According to rev-vdW-DF2, Mn₂Ga₂S₅ [P6₃/mmc] (on the lattice of Co2Ga2S5) has a density of states within about 0.4 eV of the Fermi level of 0.486 states/eV per atom, a spin polarisation near the Fermi level of -1.42 % and a largest spin moment on one atom of 3.441 μB.

According to r2SCAN+U+rVV10, WTeCl₉ [P-1] has a mean spins with what they induce (W) of 1 μB.

At the r2SCAN level, Ba(ClO₄)₂ [Fddd] shows an energy above hull of 81 meV/atom, a cohesive energy of 3.23 eV/atom and a density of 3.64 g/cm³. When Ba(ClO4)2 (hexagonal) is measured, the density is 3.681 g/cm³ (298 K).

According to r2SCAN, Gd₂Zn(SO₄)₂(TeO₃)₂ [P-1] has a highest phonon frequency of 1223 cm-1, a highest longitudinal phonon frequency at gamma of 1223 cm-1, a mean phonon frequency of 418 cm-1, a Debye temperature of the mean phonon frequency of 802 K, a widest phonon gap of 204 cm-1 and a zero point energy of 77.8 meV/atom.